r²SCANh predicts that Si2SeS3 [P21] has a unit cell volume (12 atoms) of 277.1 Å³.

MS2 gives rock-salt InN [Fm-3m] a unit cell volume of 100.0 Å³ and a number of atoms in the cell of 8.

PET-MAD-S 1.6 (machine-learned potential) predicts that CuAg4 [Immm] has a unit cell volume of 163.0 Å³ and a number of atoms in the cell of 10.

r2SCAN predicts that Ni3CoSrO8 [R-3m] has a unit cell volume (hexagonal axes, 39 atoms) of 478.4 Å³.